Computed values

At the r²SCAN level, Cu3Se2S in Cmcm shows a magnetic moment of 0.00 μB/formula unit.